First-principles data

According to MN12-SX, carbon ditelluride [P4$_{2}$/mnm, #136] (under 2 GPa) has a calculated min. direct gap of 1.761 eV.